DFT results

Compound  Symmetry  Case  Theory  Result
C6 Ge1 Si5  P31m  cell parameters taken from SnSi5C6  PBEsol+D3  computed minimum direct band gap 2.292 eV
Ge3 Se8 Sr2  C2/m  -  LAK  computed minimum direct band gap 0.372 eV
C2 Hf1 Si1  P6_3mc  -  HSE06  computed minimum direct band gap 1.873 eV
Al1 Ge3 H12 N1  R3m  -  HSE06  computed minimum direct band gap 5.379 eV; harmonic average of the effective mass of holes over crystal directions 1.726 mₑ
ordered Al0.6In0.4As  Imm2  -  TM  computed minimum direct band gap 1.296 eV
Cs1 F6 Ge1 Li1  P312  -  HSE06  computed minimum direct band gap 8.562 eV
Ca2 Cl2 Te1  P-3m1  cell parameters taken from Sr2TeCl2  HSE06  computed minimum direct band gap 3.661 eV
C1 Ge4 Si1 Sn4  P1  -  HSE06  computed minimum direct band gap 0.427 eV
ordered Sn0.5Ge0.5O  P4/nmm  +2% uniaxial strain parallel to [100]  r2SCAN  computed minimum direct band gap 2.286 eV
Al1 Na1 S2  P-3m1  -  HSE06  computed minimum direct band gap 4.266 eV
ordered IrBiSe0.75S0.25  R3  -  HSE06  computed minimum direct band gap 1.654 eV
Hf2 S1 Se5 Sn1  P3m1  (0001) plane strained biaxially by +1%  LDA  computed minimum direct band gap 1.019 eV